First-principles data

formula  symmetry  system  method  remark  defect formation energy [eV]
YB12  Fm-3m  neutral B vacancy, B-rich  r2SCAN meta-GGA  -  3.6
LiNbO3-type ZnGeO3  R3c  neutral O vacancy, O-rich  r2SCAN meta-GGA  -  4.6
rhombohedral Cu2TeBr6  R-3, no. 148  neutral V_Cu, supercell size: 36 atoms, reference: pure elements  rVV10  -  0.4
rhombohedral Sc2Co3Pt  R-3m, no. 166  neutral Pt_Co, supercell size: 24 atoms, reference: pure elements  DFT-LDA  doubtful: it includes the strain energy of another functional's geometry  -1.0